DFT results

CrNi3P4 (Pm) by r2SCAN → hull distance 68 meV per atom, cohesion energy 4.32 eV atom⁻¹, N(E_F) 0.35 per eV per atom, bare Sommerfeld coefficient 6.56 mJ/(mol K²), ρ 6.00 g/cm3
NbRh (P2/m) by r2SCAN → hull distance 18 meV per atom, cohesion energy 6.37 eV atom⁻¹, N(E_F) 0.97 per eV per atom, bare Sommerfeld coefficient 4.60 mJ/(mol K²), ρ 10.37 g/cm3
GeLaPtSi₂ (I4mm) by r2SCAN → hull distance 42 meV per atom, cohesion energy 5.41 eV atom⁻¹, N(E_F) 0.24 per eV per atom, bare Sommerfeld coefficient 2.75 mJ/(mol K²), ρ 8.06 g/cm3, ΔE_f with SOC -0.840 eV atom⁻¹
Br₃HSc₂ (C2/m) by r²SCAN+rVV10 → hull distance 64 meV per atom, cohesion energy 4.03 eV atom⁻¹, N(E_F) 0.26 per eV per atom, bare Sommerfeld coefficient 3.60 mJ/(mol K²), ρ 3.91 g/cm3
In₂RuY₄ (C2/m) by r2SCAN → hull distance 48 meV per atom, cohesion energy 4.42 eV atom⁻¹, N(E_F) 0.79 per eV per atom, bare Sommerfeld coefficient 12.95 mJ/(mol K²), ρ 6.06 g/cm3
ordered Sr₀.₅Ca₀.₅Ni₅ (Pmmm) by r2SCAN → hull distance 22 meV per atom, cohesion energy 4.23 eV atom⁻¹, N(E_F) 0.89 per eV per atom, bare Sommerfeld coefficient 12.60 mJ/(mol K²), ρ 7.18 g/cm3
Al₇Au₂Mg₃ (R3̄m) by r2SCAN → hull distance 131 meV per atom, cohesion energy 3.23 eV atom⁻¹, N(E_F) 0.30 per eV per atom, bare Sommerfeld coefficient 8.5 mJ/(mol K²), ρ 4.98 g/cm3, ΔE_f with SOC -0.151 eV atom⁻¹
Fe₃MgP₂ (C2/m) by r2SCAN → hull distance 83 meV per atom, cohesion energy 4.11 eV atom⁻¹, N(E_F) 0.35 per eV per atom, bare Sommerfeld coefficient 4.98 mJ/(mol K²), ρ 5.42 g/cm3
NiSe₂Te₂ (C2/m) by r²SCAN+rVV10 → hull distance 107 meV per atom, cohesion energy 3.17 eV atom⁻¹, N(E_F) 0.42 per eV per atom, bare Sommerfeld coefficient 5.00 mJ/(mol K²), ρ 6.19 g/cm3, ΔE_f with SOC -0.099 eV atom⁻¹
Sc6CoZn5 (Cmmm) by r2SCAN → hull distance 7 meV per atom, cohesion energy 3.41 eV atom⁻¹, N(E_F) 0.63 per eV per atom, bare Sommerfeld coefficient 17.8 mJ/(mol K²), ρ 5.03 g/cm3
TiRuAs (P-62m) by r2SCAN → hull distance 35 meV per atom, cohesion energy 5.39 eV atom⁻¹, N(E_F) 0.95 per eV per atom, bare Sommerfeld coefficient 6.72 mJ/(mol K²), ρ 8.31 g/cm3
AgCo₃Ti₈ (P4/mmm) by r2SCAN → hull distance 9 meV per atom, cohesion energy 4.75 eV atom⁻¹, N(E_F) 0.67 per eV per atom, bare Sommerfeld coefficient 19.0 mJ/(mol K²), ρ 6.12 g/cm3
GaMn₃Pd₄ (I4/mmm) by r2SCAN → hull distance 17 meV per atom, cohesion energy 4.17 eV atom⁻¹, N(E_F) 0.30 per eV per atom, bare Sommerfeld coefficient 5.60 mJ/(mol K²), ρ 9.32 g/cm3
CaLa₃Mg (C2/m) by r2SCAN → hull distance 43 meV per atom, cohesion energy 3.13 eV atom⁻¹, N(E_F) 0.98 per eV per atom, bare Sommerfeld coefficient 11.60 mJ/(mol K²), ρ 4.45 g/cm3
Tb3Ag3Ga8 (Immm) by r2SCAN → hull distance 0.0 meV per atom, N(E_F) 0.20 per eV per atom, bare Sommerfeld coefficient 6.7 mJ/(mol K²), ρ 8.58 g/cm3
Y6NiSn2 (P-62m) by r2SCAN → hull distance 41 meV per atom, cohesion energy 4.55 eV atom⁻¹, N(E_F) 0.62 per eV per atom, bare Sommerfeld coefficient 13.14 mJ/(mol K²), ρ 5.58 g/cm3, ΔE_f with SOC -0.566 eV atom⁻¹
Pt₇Rh (Fm3̄m) by r2SCAN → hull distance 9 meV per atom, cohesion energy 5.65 eV atom⁻¹, N(E_F) 1.40 per eV per atom, bare Sommerfeld coefficient 26.32 mJ/(mol K²), ρ 20.13 g/cm3, cohesive energy per atom with spin-orbit coupling (SOC) 5.16 eV atom⁻¹
FrFe2Br8 (C2/m) by r²SCAN+U+rVV10 → hull distance 98 meV per atom, N(E_F) 0.12 per eV per atom, bare Sommerfeld coefficient 3.2 mJ/(mol K²), ρ 4.10 g/cm3, ΔE_f with SOC -0.780 eV atom⁻¹
S₈Sc₃Tl₄U (R3̄m) by r2SCAN → hull distance 26 meV per atom, cohesion energy 4.62 eV atom⁻¹, N(E_F) 0.09 per eV per atom, bare Sommerfeld coefficient 3.5 mJ/(mol K²), ρ 6.16 g/cm3, ΔE_f with SOC -1.482 eV atom⁻¹
Ge₄IrPt (I4₁/amd) by r2SCAN → hull distance 29 meV per atom, cohesion energy 5.00 eV atom⁻¹, N(E_F) 0.20 per eV per atom, bare Sommerfeld coefficient 2.88 mJ/(mol K²), ρ 10.66 g/cm3, ΔE_f with SOC -0.268 eV atom⁻¹
Ag₃Cl₂F₆Pu (P1̄) by r2SCAN → hull distance 72 meV per atom, cohesion energy 3.75 eV atom⁻¹, N(E_F) 0.31 per eV per atom, bare Sommerfeld coefficient 8.6 mJ/(mol K²), ρ 5.65 g/cm3, ΔE_f with SOC -2.122 eV atom⁻¹
Ag₃F (P2₁/m) by r2SCAN → hull distance 59 meV per atom, cohesion energy 2.95 eV atom⁻¹, N(E_F) 0.17 per eV per atom, bare Sommerfeld coefficient 1.60 mJ/(mol K²), ρ 9.19 g/cm3
FeNi₉Sn₂ (P4/mmm) by r2SCAN → hull distance 19 meV per atom, cohesion energy 4.54 eV atom⁻¹, N(E_F) 0.43 per eV per atom, bare Sommerfeld coefficient 12.2 mJ/(mol K²), ρ 9.47 g/cm3, ΔE_f with SOC -0.114 eV atom⁻¹
AuMg₁₆Zn₁₂ (Cm) by r2SCAN → hull distance 46 meV per atom, cohesion energy 1.79 eV atom⁻¹, N(E_F) 0.31 per eV per atom, bare Sommerfeld coefficient 21.2 mJ/(mol K²), ρ 4.37 g/cm3, ΔE_f with SOC -0.118 eV atom⁻¹